DFT results

## NaLiV2O6 (C2/c, no. 15)
PET-OMat-S (machine-learned potential) results
conventional cell volume: 576.1 Å³
number of formula units Z: 4

## rhenium hexafluoride (P-31m, no. 162)
LDA results
cell volume: 79.67 Å³
number of formula units Z: 1

## Al8P4Sb3As (R3m, no. 160)
PBEsol results
unit cell volume (hexagonal axes): 1145 Å³
number of formula units Z: 3

## tantalum phosphide (Fm-3m, no. 225)
PET-OMat-S (machine-learned potential) results
unit-cell volume: 129.4 Å³
number of formula units Z: 4
volume per atom: 16.17 Å³